ScVFe (Imma); r2SCAN meta-GGA (remark: metallic, and in good metals electrons carry most of the heat); Pugh's ratio B/G: 1.82; longitudinal wave velocity: 5.72 km s⁻¹; transverse acoustic velocity: 3.22 km s⁻¹; average speed of sound: 3.58 km s⁻¹; Debye temperature: 424 K; minimum lattice thermal conductivity κ_min: 1.1 W/mK
magnesium gallium chromium sulfide Mg2GaCr3S8 (R-3m, no. 166); r2SCAN meta-GGA; avg. spin mag. moment per Cr (own + induced): 3 μB
magnesium titanium nitride Mg2Ti5N4 (P-3m1, no. 164); r2SCAN meta-GGA; volumetric mass density: 4.22 g/cm³; energy above the lowest-energy combination of other phases: 54 meV/atom; E_coh per atom: 5.61 eV per atom; D(EF): 0.55 per eV per atom
SmPtGa (Pnma); r2SCAN meta-GGA; imaginary dielectric function ε2 (interband only) at 0.5 eV: 77; imaginary dielectric function ε2 (interband only) at 0.75 eV: 62; imaginary dielectric function ε2 (interband only) at 1 eV: 45; imaginary dielectric function ε2 (interband only) at 1.25 eV: 30; imaginary dielectric function ε2 (interband only) at 1.5 eV: 17; imaginary dielectric function ε2 (interband only) at 2 eV: 12